DFT results

| Formula | Space group | Method | Remark | Total magnetic moment [μB per formula unit] |
|---|---|---|---|---|
| Na2ZrO3 | Fddd | r2SCAN meta-GGA | - | 0.00 |
| Cs2Tl2Bi | I4/m | DFT (PBE) | - | 0.00 |
| Rb3Ca2F7 | I4/mmm | r2SCAN meta-GGA | - | 0.00 |
| Co(SO4)F | P-1 | r²SCAN+U+rVV10 | - | 0.00 |
| Tl2MnF6 | P-3m1 | DFT (PBE) | - | 0.00 |
| YPaBr8 | I-4 | r²SCAN+rVV10 | - | 0.00 |
| Fe2BiSbO8 | Immm | r²SCAN+rVV10 | not the ground state | 9.99 |
| Bi3NbO7 | P-1 | r²SCANh | - | 0.00 |
| CuSeF6 | P-1 | r2SCAN meta-GGA | - | 0.00 |
| MnZnB | Cmmm | DFT (PBEsol) | - | 0.26 |
| HgScSBr | Pmmn | r²SCAN+D4 | - | 0.00 |
| TlNiCoCl6 | P312 | r²SCAN+U+rVV10 | - | 2.00 |